compound & space group & case & functional & result \\
\hline
Ni5InSb & P4/mmm & - & HSE06 & calculated band gap with SOC 0.00 eV \\
LaSc3Cu8 & P3m1 & - & r²SCAN & formation energy from the elements -0.18 eV/atom \\
W2NiB2 & P4/mbm & - & r²SCAN & ρλ along the worst axis 13.4 ×10⁻¹⁶ Ω m² \\
In2TeS4 & I4/m & neutral In monovacancy (VIn), 28-atom cell & r²SCAN & net spin magnetic moment per cell 3 Bohr magnetons; maximum local spin moment 0.201 Bohr magnetons \\
Ca2V3O8 & C2/m & - & r2SCAN+U & fully spin-polarised energy range at the top of the valence band 1.67 eV; spin splitting between the conduction band edges 0.67 eV \\
Y2Au3Ga2 & C2/m & - & r²SCAN & perceptual lightness L* 80; color coordinate a* -1; b* value 3; chroma in the CIE L*a*b* colour space 4 \\
ZnGa2Se4 & P-42m & Se on Zn's site & r2SCAN with HSE06 band edges & ZPL (e⁻ capture at q = +1) 1.44 eV; dFC (electron capture, initial charge state +1) 0.41 eV; average phonon energy for electron capture in charge state +1 23 meV; classical barrier height Eb for radiationless electron capture at defect charge +1 0.65 eV; free-to-bound emission peak (radiative electron capture, initial q = +1) 1.03 eV; PL FWHM (300 K, electron capture, initial charge +1) 0.35 eV \\
NaLiCuPS4 & I-4 & - & r²SCAN & formation energy from the elements -0.86 eV/atom \\
C10H10Cl4N2Pt & C2/m & at 1 GPa & rVV10 & lowest q = 0 optical phonon frequency ν_opt (minus sign if imaginary) 49.56 1/cm \\
P63/mmc MnSb(10-11) on P-3m1 CaZn2P2(0001) & - & - & r2SCAN+rVV10 & d_min (film–substrate) 2.37 angstrom; interface dipole -0.63 eV \\
Ta13W3 & Amm2 & (011) face & r²SCAN & surface energy γ 2.85 J/m^2 \\
orthorhombic ScGe(001)/tetragonal Mo2N(100) & - & - & r2SCAN+rVV10 & separation work 2.60 J/m^2; d_min (film–substrate) 2.21 angstrom; work function difference (ScGe minus Mo2N) -0.282 eV \\
C2H8Cl3CuN & C2/c & - & r2SCAN+rVV10 & C 2p electron count per atom (filled states) 3.1; centre of gravity of the occupied C 2p states with respect to the top of the valence band -5.19 eV; Cl 3p electron count per atom (filled states) 5.6; centre of gravity of the occupied Cl 3p states with respect to the top of the valence band -2.07 eV \\
Ti2NiIr2CuGa2 & P-4m2 & - & r²SCAN & plasma energy 2.51 eV; rms electron group velocity at EF 2.76 ×10⁵ m/s; ρ·λ 23.4 ×10⁻¹⁶ Ω m²; lowest plasma frequency ωp 2.27 eV; maximum Drude plasma frequency 2.62 eV; resistivity × MFP along the best axis 22.0 ×10⁻¹⁶ Ω m² \\
MgCoTeO6 & P-31c & at 300 K & r2SCAN+U & third- to second-order force ratio F3/F2 in percent at classical thermal displacements 14; percentage contribution of four-phonon processes to the scattering of heat-carrying phonons 2; Wigner coherence term as a percentage of total κL 4 \\
BaSr2CaSe4 & P2/m & - & r2SCAN+rVV10 & ∂Eg/∂p -45.8 meV/GPa; calculated slope of Eg versus the natural logarithm of volume 2.12 eV; calculated derivative of the smallest direct gap with respect to ln V 2.12 eV; incompressibility K 46.3 GPa \\